Q: What does r2SCAN+rVV10 give for F6 In2 Zr1 (P-3m1)?
A: The monolayer strain on release from the crystal is 0.6 %, the layer-to-layer distance in the crystal is 6.37 Å and the d_min (interlayer, atom to atom) is 3.43 Å.

Q: What does r2SCAN+rVV10 give for Ir1 Mg1 Sr2 (R3m)?
A: The monolayer strain on release from the crystal is 0.3 %, the layer-to-layer distance in the crystal is 7.85 Å and the d_min (interlayer, atom to atom) is 4.65 Å.